DFT results

trigonal barium zinc tantalate (Ba₃ZnTa₂O₉) in P-3m1, trigonal
functional: r2SCAN
total magnetic moment: 0.00 μB per formula unit

tetragonal La1 Rh2 Sb1 Sn1 in P4/nmm, tetragonal
functional: r2SCAN
total magnetic moment: 0.00 μB per formula unit

orthorhombic Eu1 Ir1 Sn2 in Cmcm, orthorhombic
functional: PBEsol+SOC
remark: other calculations of this phase find no net moment
total magnetic moment: 6.76 μB per formula unit

CsNa2Ba2H7 in I4/mmm
functional: HSEsol
total magnetic moment: 0.00 μB per formula unit

Sc2CoSi2 in C2/m
functional: r2SCAN
remark: the magnetic order is undecided
total magnetic moment: 0.44 μB per formula unit

HfFeRu2 in Fm-3m
functional: r2SCAN
total magnetic moment: 4.27 μB per formula unit

tetragonal Cr1 Mn1 Rb1 S2 in I-4m2, tetragonal
functional: r2SCAN
total magnetic moment: 0.00 μB per formula unit

TlMnPuS3 in P21/m
functional: r2SCAN+rVV10
total magnetic moment: 0.00 μB per formula unit